| Compound | Space group | Functional | Minimum spin-wave velocity [km/s] |
|---|---|---|---|
| Fe1 Ni1 S4 | P2_1/c | r2SCAN | 26 |